First-principles data

r2SCAN with the gap of HSE06, with independent particles predicts that BaCaTiO4 [#14] has a highest principal refractive index n_max (λ → ∞) of 1.89 and a WDD single-effective-oscillator energy E_o of 9.7 eV.